First-principles data

r2SCAN + SOC gives electrons in Pb2O3 (space group P21/c) a Seebeck coefficient at 300 K (doping 1e+18 per cm³) of -615 μV/K, a Seebeck coefficient at 300 K (doping 1e+19 per cm³) of -417 μV/K, a Seebeck coefficient at 300 K (doping 1e+20 per cm³) of -223 μV/K and a Seebeck coefficient at 300 K (doping 1e+21 per cm³) of -58 μV/K.

HSE06 + SOC predicts that negative charge carriers (e⁻) in ordered Sn0.75Ge0.25Te (space group R3m, #160) has a highest power factor over relaxation time (300 K) of 11 ×10¹⁰ W/(m K² s), a highest power factor over relaxation time (600 K) of 45 ×10¹⁰ W/(m K² s) and a highest power factor over relaxation time (900 K) of 95 ×10¹⁰ W/(m K² s).

HSE06 gives AgCu5 (space group P4/mmm) (remark: without LO-TO splitting) a top optical phonon of 223 cm⁻¹.

r2SCAN gives InCu2Dy (space group Fm-3m, #225) an electron phonon coupling lambda of 0.34, a three lowest branches share of lambda of 50 %, a superconducting temperature without 4f moments of 0.00 K, a superconducting temperature anisotropic without 4f moments of 0.00 K, a Sommerfeld coefficient with phonon enhancement of 4.3 mJ/(K² mol of formula units) and a states of both spins at Fermi level of 0.34 per eV per atom.

r2SCAN+rVV10 predicts that Fm-3m K2O(110) on Fd-3m C(100), fit 4 has a shortest distance across of 1.23 Å.

r2SCAN predicts that Ru4Cu3Ag2 (space group Imm2) has a volume of 13.7 Å³ per atom.

HSE06 gives W3Sc4S (space group Cmmm, #65) a volume of 19.1 Å³ per atom.

r2SCAN predicts that CuMg11La (space group C2/m, #12) has an interband ε2 (3 eV) of 8.6 and an interband ε2 (5 eV) of 1.7.